Crystal, Space group, Theory, Result
Sr3YbRhO6, R-3c, r2SCAN, closest Rh–O contact distance 2.07 angstrom; closest Yb–O contact distance 2.25 angstrom; closest Sr–O contact distance 2.51 angstrom
dimolybdenum carbide, Pnnm, r2SCAN, closest Mo–C contact distance 2.10 angstrom
ZnSbF7, Imma, r2SCAN, closest Sb–F contact distance 1.86 angstrom; closest Zn–F contact distance 1.88 angstrom
Ba5PtAu2O, Cmc21, r2SCAN, closest Ba–O contact distance 2.39 angstrom; closest Ba–Pt contact distance 3.05 angstrom; closest Ba–Au contact distance 3.38 angstrom
SrZrN2, R-3m, r2SCAN, closest Zr–N contact distance 2.28 angstrom; closest Sr–N contact distance 2.63 angstrom
Hg2AuAlSe4, I-42m, r²SCAN+rVV10, closest Al–Se contact distance 2.40 angstrom; closest Au–Se contact distance 2.61 angstrom; closest Hg–Se contact distance 2.66 angstrom
Ba8Sr, Cmcm, r2SCAN, closest Ba–Sr contact distance 4.46 angstrom; Ba–Ba nearest-neighbor distance 4.48 angstrom
FrAlS2, C2/c, r²SCAN+rVV10, closest Al–S contact distance 2.25 angstrom; closest Fr–S contact distance 3.69 angstrom
AuInZrS3, Cmcm, r2SCAN, closest Au–S contact distance 2.40 angstrom; closest Zr–S contact distance 2.57 angstrom; closest In–S contact distance 2.70 angstrom
La2ScRh4P3, P-4m2, r2SCAN, closest Rh–P contact distance 2.40 angstrom; closest Sc–Rh contact distance 2.61 angstrom; closest La–P contact distance 3.09 angstrom
C11H15NO4, P21, r²SCAN+rVV10, closest H–O contact distance 1.01 angstrom; closest H–N contact distance 1.04 angstrom; closest C–H contact distance 1.08 angstrom; closest C–O contact distance 1.25 angstrom; C–C nearest-neighbor distance 1.38 angstrom
Al2GeCl8, C2/m, r²SCAN+rVV10, closest Al–Cl contact distance 2.10 angstrom; closest Ge–Cl contact distance 2.68 angstrom
BaAg3Si, P4/nmm, r2SCAN, closest Ag–Si contact distance 2.58 angstrom; closest Ba–Ag contact distance 3.38 angstrom
Zr3NiAu2Zn3, P-62m, r2SCAN, closest Ni–Zn contact distance 2.51 angstrom; closest Au–Zn contact distance 2.72 angstrom; closest Zr–Ni contact distance 2.72 angstrom
AuSnIrS3, Cmcm, r2SCAN, closest Ir–S contact distance 2.35 angstrom; closest Au–S contact distance 2.48 angstrom; closest Sn–S contact distance 2.60 angstrom
C16H13NO6W, P-1, r²SCAN+rVV10, closest H–C contact distance 1.08 angstrom; closest C–O contact distance 1.15 angstrom; closest N–C contact distance 1.31 angstrom; closest W–C contact distance 2.00 angstrom
SnSbSe2Br, P21/m, r²SCAN+rVV10, closest Sb–Se contact distance 2.58 angstrom; closest Sn–Se contact distance 2.79 angstrom; closest Sb–Br contact distance 2.91 angstrom
PdV2Se2S4, C2/m, r²SCAN+rVV10, closest Pd–S contact distance 2.32 angstrom; closest V–S contact distance 2.36 angstrom; closest Pd–Se contact distance 2.45 angstrom
La3CoGa3Si2, P-62m, r2SCAN, closest Co–Ga contact distance 2.70 angstrom; closest Ga–Si contact distance 2.87 angstrom; closest La–Co contact distance 2.87 angstrom
Ta3Au4, I4/mmm, r2SCAN, Au–Au nearest-neighbor distance 2.83 angstrom; closest Ta–Au contact distance 2.84 angstrom; Ta–Ta nearest-neighbor distance 2.84 angstrom
TlTaSe3, Pnma, r²SCAN+rVV10, closest Ta–Se contact distance 2.37 angstrom; closest Tl–Se contact distance 3.20 angstrom
(C2H10N2)Br2, C2/m, r²SCAN+rVV10, closest H–N contact distance 1.02 angstrom; closest C–H contact distance 1.09 angstrom; closest H–Br contact distance 2.31 angstrom
NaMnCrF6, P321, r²SCAN+U, closest Cr–F contact distance 1.91 angstrom; closest Mn–F contact distance 2.10 angstrom; closest Na–F contact distance 2.24 angstrom
TlBa2CuHgO5, I4mm, r²SCAN+U, closest Cu–O contact distance 1.94 angstrom; closest Hg–O contact distance 1.97 angstrom; closest Tl–O contact distance 2.16 angstrom; closest Ba–O contact distance 2.70 angstrom
Ti3CrAl2, Cmmm, r2SCAN, closest Ti–Cr contact distance 2.62 angstrom; closest Ti–Al contact distance 2.68 angstrom
Ca3GaAlSi2, Imm2, r2SCAN, closest Ga–Si contact distance 2.45 angstrom; closest Al–Si contact distance 2.46 angstrom; closest Ga–Al contact distance 2.46 angstrom; closest Ca–Ga contact distance 3.11 angstrom; closest Ca–Si contact distance 3.13 angstrom
La2CuMnO6, C2/m, r²SCAN+U, closest Mn–O contact distance 1.89 angstrom; closest Cu–O contact distance 1.97 angstrom; closest La–O contact distance 2.37 angstrom
C5H8Cl8N6O4P6, P-1, r²SCAN+rVV10, closest C–H contact distance 1.09 angstrom; closest C–O contact distance 1.44 angstrom; C–C nearest-neighbor distance 1.53 angstrom; closest P–N contact distance 1.58 angstrom; closest P–O contact distance 1.58 angstrom; closest P–Cl contact distance 1.99 angstrom
K2Ca2USe6, C2/m, r²SCAN+rVV10, closest U–Se contact distance 2.70 angstrom; closest Ca–Se contact distance 2.93 angstrom; closest K–Se contact distance 3.27 angstrom
Zr6RuBi2, P-62m, r2SCAN, closest Zr–Ru contact distance 2.67 angstrom; closest Zr–Bi contact distance 3.06 angstrom
Ba3GeSe5, Pnma, r²SCAN+rVV10, closest Ge–Se contact distance 2.32 angstrom; closest Ba–Se contact distance 3.14 angstrom
Zr4IrPd3, Pm, r2SCAN, closest Zr–Ir contact distance 2.71 angstrom; closest Zr–Pd contact distance 2.74 angstrom